1. BiSF [Pnma]: r2SCAN+rVV10 and r2SCAN electron Frohlich coupling 1.78, electron polaron binding 62 meV, mean longitudinal polar phonon 35 meV